GaLaO6Te in P-31c | r²SCAN | mean Bader charge (La) 2.32 e | mean Bader charge (Ga) 2.02 e | mean Bader charge (Te) 3.44 e | mean Bader charge (O) -1.30 e
LaNiPdGa2 in P4/nmm | r²SCAN | mean Bader charge (La) 1.54 e | mean Bader charge (Ni) -0.74 e | mean Bader charge (Pd) -0.72 e | mean Bader charge (Ga) -0.04 e
Cs2TaBr4F2 in C2/m | r2SCAN+rVV10 | mean Bader charge (Cs) 0.87 e | mean Bader charge (Ta) 2.35 e | mean Bader charge (Br) -0.66 e | mean Bader charge (F) -0.73 e
Zn2OS in I-42d | r²SCAN | mean Bader charge (Zn) 1.12 e | mean Bader charge (O) -1.27 e | mean Bader charge (S) -0.98 e